KRb2YI6 [No. 148] was studied in rMS-RPBEl, where its Rb3YI6–K3YI6 mixing energy (R-3 endmembers as reference) equals -1.184 meV/atom.